formula	space group	functional	remark	highest phonon wavenumber at q = 0 (without LO–TO splitting) [1/cm]
CuSbTe2	P3m1	HSE06	without LO-TO splitting	170